Calculated properties

Formula, Symmetry, Functional, Remark, Result
Ba2STe, "R-3m, rhombohedral", DFT-r2SCAN, -, volume of the conventional unit cell (hexagonal axes) 458.9 Å³; number of atoms in the cell 12
IrY3, "Pnma, orthorhombic", PET-OMat-S (machine-learned potential), -, volume of the conventional unit cell (16 atoms) 432.7 Å³; volume per atom 27.04 Å³
SnAuCu, "F-43m, cubic", DFT (LDA), -, volume of the conventional unit cell 229.3 Å³; number of atoms in the cell 12
LiTaO2, P63/mmc, r²SCAN+U, -, volume of the conventional unit cell 75.84 Å³; number of formula units Z 2
HfSiTe, P4/nmm, PET-OMat-S (machine-learned potential), doubtful: it relaxed to a cell whose proportions differ from the given one's by over 8%, volume of the conventional unit cell (Z = 2) 141.3 Å³
Sr8CrNb15O48, P1, DFT-r2SCAN, -, volume of the conventional unit cell (72 atoms) 949.7 Å³
Pd2RhV2, "I4/mmm, tetragonal", vdW-DF3-opt1, -, volume of the conventional unit cell 137.6 Å³; number of formula units Z 2
GaAuTe2, "I-42d, tetragonal", DFT-HSE06, -, volume of the conventional unit cell 479.1 Å³; number of atoms in the cell 16; volume per atom 29.94 Å³
Sc5YN4, "C2/m, monoclinic", r²SCAN+rVV10, -, volume of the conventional unit cell (20 atoms) 295.8 Å³; volume per atom 14.79 Å³
SnZnS, "P3m1, trigonal", MS2, -, volume of the conventional unit cell (Z = 1) 60.63 Å³
K6CTe, C2/m, RPBE, doubtful: it relaxed to a cell whose proportions differ from the given one's by over 8%, volume of the conventional unit cell 748.9 Å³; number of formula units Z 2
MgCsP, "P4/nmm, tetragonal", DFT-PBEsol, -, volume of the conventional unit cell (Z = 2) 169.4 Å³
Al16In16MoSb31, "Cmm2, orthorhombic", r²SCAN+rVV10, -, volume of the conventional unit cell (128 atoms) 4014 Å³
CuHg2GaS4, I-42m, DFT-HSE06, -, volume of the conventional unit cell (Z = 2) 356.3 Å³
VCrO2F6, "Cm, monoclinic", r²SCAN+rVV10, -, volume of the conventional unit cell (Z = 2) 268.2 Å³; volume per atom 13.41 Å³
inverse spinel Ga2MgO4, "Imma, orthorhombic", PET-OMAD-S (machine-learned potential), -, volume of the conventional unit cell (28 atoms) 285.0 Å³
HgTe, "F-43m, cubic", PBEsol+D3(BJ), -, volume of the conventional unit cell (Z = 4) 266.3 Å³
NbTaO5, "Amm2, orthorhombic", DFT (LDA), -, volume of the conventional unit cell 189.7 Å³; number of atoms in the cell 14
hcp In, "P63/mmc, hexagonal", DFT-r2SCAN, -, volume of the conventional unit cell 53.20 Å³; number of atoms in the cell 2
Mo6AlNb, "P4/mmm, tetragonal", PET-OMat-S (machine-learned potential), -, volume of the conventional unit cell 127.5 Å³; number of formula units Z 1
Al6Ni5, "Immm, orthorhombic", MACE-MPA-0 (machine-learned potential), -, volume of the conventional unit cell 281.1 Å³; number of atoms in the cell 22
Mg4CsP3, "P4/mmm, tetragonal", r²SCAN+rVV10, -, volume of the conventional unit cell 198.6 Å³; number of atoms in the cell 8
Ti3CN2, "P-3m1, trigonal", SevenNet-l3i5 (machine-learned potential), -, volume of the conventional unit cell (Z = 1) 58.92 Å³; volume per atom 9.820 Å³
NbHfO4, "P-4m2, tetragonal", DFT-PBEsol, -, volume of the conventional unit cell (Z = 1) 63.22 Å³